Simulation summary

| Compound | Symmetry | Theory | Result |
|---|---|---|---|
| PuPbBa2O6 | No. 225 | r2SCAN+U | absolute value of the spin moment μ_S at the Pu site (SOC included) 3.32 Bohr magnetons; net spin magnetisation including spin-orbit coupling 3.83 μB per formula unit |
| Pu2YBr6 | No. 12 | r2SCAN+rVV10 | absolute value of the spin moment μ_S at the Pu site (SOC included) 5.17 Bohr magnetons; net spin magnetisation including spin-orbit coupling 12.14 μB per formula unit |
| PtFr2O2 | No. 139 | r2SCAN+rVV10 | absolute value of the spin moment μ_S at the Pt site (SOC included) 0.67 Bohr magnetons; absolute value of the spin moment μ_S at the O site (SOC included) 0.44 Bohr magnetons |
| Co5Ni4Pt | P1 | DFT (r2SCAN) | absolute value of the spin moment μ_S at the Co site (SOC included) 2.00 Bohr magnetons; absolute value of the spin moment μ_S at the Ni site (SOC included) 0.77 Bohr magnetons; absolute value of the spin moment μ_S at the Pt site (SOC included) 0.37 Bohr magnetons; net spin magnetisation including spin-orbit coupling 12.54 μB per formula unit |
| Fe2U3Ge7 | No. 65 | DFT (r2SCAN) | absolute value of the spin moment μ_S at the Fe site (SOC included) 1.58 Bohr magnetons; net spin magnetisation including spin-orbit coupling 4.03 μB per formula unit |
| TiPu2Rb2Se6 | No. 12 | r2SCAN+rVV10 | absolute value of the spin moment μ_S at the Pu site (SOC included) 4.57 Bohr magnetons; absolute value of the spin moment μ_S at the Ti site (SOC included) 0.25 Bohr magnetons; net spin magnetisation including spin-orbit coupling 9.71 μB per formula unit |
| Co4TaHf | No. 216 | DFT (r2SCAN) | absolute value of the spin moment μ_S at the Hf site (SOC included) 0.16 Bohr magnetons; absolute value of the spin moment μ_S at the Co site (SOC included) 1.38 Bohr magnetons; net spin magnetisation including spin-orbit coupling 4.71 μB per formula unit |
| OsCrLi2O6 | No. 14 | DFT (r2SCAN) | absolute value of the spin moment μ_S at the Cr site (SOC included) 2.02 Bohr magnetons; absolute value of the spin moment μ_S at the Os site (SOC included) 0.42 Bohr magnetons |
| AmAcB12 | No. 123 | DFT (r2SCAN) | absolute value of the spin moment μ_S at the Am site (SOC included) 6.18 Bohr magnetons |
| PuZnKTe3 | No. 63 | r2SCAN+rVV10 | absolute value of the spin moment μ_S at the Pu site (SOC included) 4.80 Bohr magnetons; net spin magnetisation including spin-orbit coupling 4.87 μB per formula unit |
| PuRb3Cs2O6 | No. 12 | r2SCAN+U | absolute value of the spin moment μ_S at the Pu site (SOC included) 1.19 Bohr magnetons; net spin magnetisation including spin-orbit coupling 0.97 μB per formula unit |
| PtMn2MoN | No. 123 | DFT (r2SCAN) | absolute value of the spin moment μ_S at the Mn site (SOC included) 3.20 Bohr magnetons; net spin magnetisation including spin-orbit coupling 0.00 μB per formula unit |